Computed values

Task: estimate the DFT-PBEsol result for rhombohedral NaCd$_4$P$_3$ in R$\bar{3}$m, No. 166.
Answer: unit-cell volume (hexagonal axes) 530.5 Å³ and number of formula units Z 3

Q: What does hybrid DFT (HSE06) give for rhombohedral Ba$_2$LaSbO$_6$ in R$\bar{3}$, No. 148?
A: The cell volume V (hexagonal axes) is 481.2 Å³ and the number of atoms in the cell is 30.

Task: estimate the DFT (LDA) result for tetragonal Mg$_3$BN$_3$ in P4/mmm, No. 123.
Answer: unit-cell volume (Z = 1) 73.58 Å³

Task: estimate the DFT-PBEsol result for monoclinic Ca$_2$ZnNSb in P2$_1$/m, No. 11.
Answer: volume of the unit cell (Z = 2) 211.5 Å³

Task: estimate the DFT (r2SCAN) result for rhombohedral BAlSb$_2$ in R3m, No. 160.
Answer: conventional cell volume (hexagonal axes, Z = 3) 284.9 Å³

Q: What does r²SCAN+U+rVV10 give for monoclinic K$_3$Fe$_2$Cl$_9$ in Cm, No. 8?
A: The volume of the unit cell is 689.4 Å³ and the number of formula units Z is 2.

Q: What does optB88-vdW give for cubic Zr$_3$Ge in Pm$\bar{3}$n, No. 223?
A: The cell volume V is 164.0 Å³, the number of formula units Z is 2 and the volume per atom is 20.50 Å³.

Q: What does hybrid DFT (HSE06) give for tetragonal Ni$_5$GeAl in P4/mmm, No. 123 (remark: doubtful: it relaxed to a cell whose proportions differ from the given one's by over 8%)?
A: The cell volume (7 atoms) is 83.69 Å³.

Task: estimate the r²SCAN+SOC result for orthorhombic Sn$_4$GeSi$_3$ in Pmm2, No. 25.
Answer: conventional cell volume 219.7 Å³ and number of formula units Z 1

Task: estimate the DFT (r2SCAN) result for Ru3Rh2Al5 in P2/m.
Answer: volume of the unit cell (Z = 1) 132.2 Å³

Task: estimate the hybrid DFT (HSE06) result for monoclinic La$_8$Ga$_{15}$SbO$_{36}$ in Cm, No. 8.
Answer: unit cell volume 1615 Å³, number of formula units Z 2 and volume per atom 13.46 Å³

Q: What does DFT-PBE give for zinc blende SiGe?
A: The volume of the unit cell is 175.6 Å³ and the number of formula units Z is 4.

Q: What does PET-OMAD-S (machine-learned potential) give for rhombohedral Sc$_4$IrPt$_2$Zn in R$\bar{3}$m, No. 166?
A: The unit cell volume (hexagonal axes, Z = 3) is 411.1 Å³.

Q: What does DFT (r2SCAN) give for tetragonal LaNi$_4$B$_4$ in P4$_2$/n, No. 86?
A: The cell volume (Z = 2) is 196.4 Å³.

Q: What does DFT-PBEsol give for hexagonal UGa in P$\bar{6}$m2, No. 187?
A: The unit cell volume (Z = 1) is 36.34 Å³ and the volume per atom is 18.17 Å³.

Task: estimate the hybrid DFT (HSE06) result for theta-Al2Cu in I4/mcm.
Answer: volume of the unit cell (12 atoms) 177.1 Å³

Q: What does DFT-PBEsol give for cristobalite-like BPO$_4$?
A: The unit-cell volume (Z = 2) is 128.3 Å³.

Task: estimate the DFT-PBEsol result for cubic Ag$_2$Se in Fm$\bar{3}$m, No. 225.
Answer: cell volume V (12 atoms) 249.1 Å³

Task: estimate the hybrid DFT (HSE06) result for Pb2HgO2Cl2 in C2/m.
Answer: unit cell volume (14 atoms) 320.4 Å³ and volume per atom 22.88 Å³

Task: estimate the r²SCAN+rVV10 result for KNbO2 in P-6m2.
Answer: cell volume V (Z = 1) 49.92 Å³

Task: estimate the MACE-MPA-0 (machine-learned potential) result for monoclinic NaLi$_3$Mn$_2$Br$_4$Cl$_4$ in Pm, No. 6.
Answer: unit cell volume (14 atoms) 335.4 Å³

Task: estimate the hybrid DFT (HSE06) result for monoclinic ZnCdHg$_2$S$_3$Se in Pm, No. 6.
Answer: cell volume V 200.3 Å³, number of formula units Z 1 and volume per atom 25.04 Å³

Task: estimate the DFT-PBE result for La5Sb3 in P63/mcm.
Answer: volume of the conventional unit cell (16 atoms) 528.3 Å³

Q: What does DFT-PBE give for orthorhombic BaSnSTe in Pmm2, No. 25?
A: The cell volume is 286.7 Å³ and the number of atoms in the cell is 8.

Q: What does PET-OMAD-S (machine-learned potential) give for La2O2Te in I4/mmm?
A: The cell volume is 212.2 Å³ and the number of atoms in the cell is 10.

Q: What does r²SCAN+rVV10 give for rhombohedral Cd$_5$SeS$_4$ in R3m, No. 160?
A: The volume of the conventional unit cell (hexagonal axes) is 770.1 Å³ and the number of atoms in the cell is 30.

Q: What does DFT (r2SCAN) give for monoclinic Y$_3$RhSn$_3$ in C2/m, No. 12?
A: The volume of the conventional unit cell (28 atoms) is 700.6 Å³ and the volume per atom is 25.02 Å³.

Q: What does DFT (r2SCAN) give for orthorhombic Y$_3$TaO$_7$ in Cmcm, No. 63?
A: The unit cell volume is 576.8 Å³ and the number of atoms in the cell is 44.

Q: What does DFT-PBEsol give for LiZnP in Cmc21?
A: The conventional cell volume (12 atoms) is 175.9 Å³ and the volume per atom is 14.66 Å³.

Q: What does hybrid DFT (HSE06) give for Cu4HF3 in Pm-3m?
A: The volume of the conventional unit cell (Z = 1) is 89.17 Å³ and the volume per atom is 11.15 Å³.

Task: estimate the DFT-PBEsol result for hexagonal Au$_9$InSn$_2$ in P$\bar{6}$m2, No. 187.
Answer: unit-cell volume 246.5 Å³ and number of atoms in the cell 12

Q: What does SevenNet-l3i5 (machine-learned potential) give for rock salt ScP?
A: The unit cell volume (8 atoms) is 150.3 Å³.